First-principles data

According to PET-OMAD-S (machine-learned potential), YAgSn [P-6m2] has a unit cell volume of 137.6 Å³ and a number of formula units Z of 2.